| compound | space group | system | method | result |
|---|---|---|---|---|
| monoclinic gallium orthoniobate (GaNbO4) | P2/c | - | HISS | calculated widest DOS gap near the Fermi level E_F 5.654 eV; calculated energy gap between occupied and unoccupied states 5.654 eV |
| monoclinic MgAg2GeS4 | Pc | temperature: 900, bands: hse06, carriers: electrons, doping: 19 | r2SCAN's bands fitted to HSE06's (with spin-orbit coupling) | band-gap energy of the bands employed, from HSE06 with spin-orbit coupling (SOC) 2.56 eV |